## Ni4TaP2 [P4_2/mnm, no. 136]
PBEsol+DMFT results
electronic heat capacity coefficient γ: 12.166 mJ/(mol K²)

## Ti2Te3 [R-3, no. 148], -3% biaxial strain in the (10-10) plane
PBEsol+DMFT results
electronic heat capacity coefficient γ: 12.190 mJ/(mol K²)